First-principles data

1. MgVO2 [Pmmn]: r2SCAN+U unit cell volume (Z = 2) 77.52 Å³
2. YCu4P2 [P42/mnm]: r²SCAN volume of the unit cell (14 atoms) 196.4 Å³, volume per atom 14.03 Å³
3. Y2Pt2In [P4/mbm]: SevenNet-l3i5 (machine-learned potential) volume of the unit cell 225.3 Å³, number of atoms in the cell 10
4. FePt [Pm-3m]: PBEsol (remark: not the ground state) cell volume V (2 atoms) 27.31 Å³
5. C8H6N2O2S4 [P-1]: HSE06+D3 volume of the conventional unit cell (22 atoms) 280.5 Å³, volume per atom 12.75 Å³
6. Zr4Ta2SiC4 [C2/m]: PBEsol unit cell volume (Z = 2) 313.7 Å³
7. In2AlP3 [P3m1]: PBE unit-cell volume 146.6 Å³, number of formula units Z 1, volume per atom 24.44 Å³
8. Mg2Sc2Ag3 [R-3m]: r²SCAN cell volume (hexagonal axes) 430.9 Å³, number of formula units Z 3, volume per atom 20.52 Å³
9. inverse spinel Zn2SnO4 [Imma]: r2SCAN+rVV10 unit-cell volume (Z = 4) 321.4 Å³
10. Heusler LiPd2Ge: PBE conventional cell volume (16 atoms) 225.2 Å³
11. NpRh2Si2 [I4/mmm]: LDA unit cell volume 155.6 Å³, number of atoms in the cell 10
12. RuCo3NiSi10 [Imm2]: r²SCAN unit cell volume 391.2 Å³, number of formula units Z 2, volume per atom 13.04 Å³